First-principles data

SrCo2AlO6 (C2/m) by r2SCAN meta-GGA → unit cell volume 238.0 Å³, number of formula units Z 2
PdAu3 (I4/mmm) by EAM (force field) → unit cell volume (8 atoms) 131.2 Å³, volume per atom 16.40 Å³